Calculated properties

We ran DFT (r2SCAN) on tetragonal Ti2VPt9 (space group P4/mmm) and found that its unit cell volume is 180.1 Å³, its number of atoms in the cell is 12 and its volume per atom is 15.01 Å³.
We ran DFT (r2SCAN) on monoclinic TiW2CN2 (space group Cm) and found that its unit cell volume (Z = 2) is 120.4 Å³.
We ran DFT (r2SCAN) on ZrFe4Si2 (space group Pnnm) and found that its cell volume V (14 atoms) is 188.0 Å³.
When monoclinic HgZn2O3 (space group Cm) is calculated with DFT (PBEsol), the unit cell volume (Z = 4) is 322.5 Å³.
We ran PET-OMAD-S (machine-learned potential) on Ga6PNAs4 (space group Cm) and found that its unit cell volume is 481.4 Å³ and its number of atoms in the cell is 24.
When monoclinic AgAl12O18 (space group P2/m) is calculated with DFT (r2SCAN), the volume of the conventional unit cell (Z = 1) is 338.8 Å³.
When orthorhombic CrVO5 (space group Pnma) is calculated with r²SCAN+U, the volume of the conventional unit cell is 369.9 Å³, the number of atoms in the cell is 28 and the volume per atom is 13.21 Å³.
When monoclinic Ba4Sr2C9 (space group C2/m) is calculated with DFT (r2SCAN), the cell volume V (Z = 2) is 585.3 Å³ and the volume per atom is 19.51 Å³.
We ran SevenNet-l3i5 (machine-learned potential) on NiAs-type TiSb (space group P6_3/mmc) and found that its cell volume (4 atoms) is 88.81 Å³.
We ran rev-vdW-DF2 on WNb2S4Se2 (space group P3m1) and found that its cell volume V is 182.2 Å³ and its number of formula units Z is 1.
We ran PET-OMAD-S (machine-learned potential) on monoclinic HfTi2SnS8 (space group C2/m) and found that its unit cell volume (Z = 2) is 497.9 Å³.
We ran r²SCAN+U on Ca2Pd3O8 (space group C2/m) and found that its unit cell volume is 331.0 Å³, its number of atoms in the cell is 26 and its volume per atom is 12.73 Å³.
When Pb5Si2C (space group Cmm2) is calculated with HSEsol, the cell volume is 413.4 Å³ and the number of atoms in the cell is 16.
We ran DFT (PBEsol) on tetragonal Hf2ZnSi2As2 (space group P-4m2) and found that its cell volume is 123.3 Å³ and its number of atoms in the cell is 7.
When hexagonal NaAu5 (space group P6/mmm) is calculated with DFT (r2SCAN), the volume of the unit cell (Z = 1) is 123.2 Å³ and the volume per atom is 20.53 Å³.
When rhombohedral Nb4MoSe10 (space group R3m) is calculated with r²SCAN+rVV10, the conventional cell volume (hexagonal axes, Z = 3) is 992.7 Å³.
When tetragonal Ca2Ni4InGe3 (space group P-4m2) is calculated with DFT (r2SCAN), the unit cell volume is 169.3 Å³ and the number of formula units Z is 1.
We ran DFT (PBEsol) on Mo6Co7 (space group R-3m) and found that its unit cell volume (hexagonal axes, Z = 3) is 478.2 Å³.
When orthorhombic Fe2O3 (space group Pbca) is calculated with r²SCAN+U, the conventional cell volume is 400.4 Å³ and the number of atoms in the cell is 40.
We ran DFT-LDA on tetragonal Sr2HfZrO6 (space group I4/m) and found that its cell volume V is 264.7 Å³ and its number of formula units Z is 2.
We ran DFT (PBE) on Hf2MoN3 (space group I4/mmm) and found that its unit cell volume (Z = 2) is 136.0 Å³.
We ran DFT (PBE) on tetragonal CaZrO3 (space group P4mm) and found that its volume of the conventional unit cell is 72.62 Å³ and its number of formula units Z is 1.
We ran DFT (r2SCAN) on orthorhombic BiZn2O2(PO4) (space group Pnma) and found that its conventional cell volume (40 atoms) is 490.8 Å³ and its volume per atom is 12.27 Å³.
We ran DFT (PBEsol) on monoclinic YSc7N8 (space group P2/m) and found that its volume of the unit cell is 184.5 Å³, its number of formula units Z is 1 and its volume per atom is 11.53 Å³.